## Na2UPuN4 in P2/m
r2SCAN results
heat of formation: -1.17 eV per atom

## C20H14O10Zn in P-1, No. 2
r2SCAN+rVV10 results
heat of formation: -0.49 eV per atom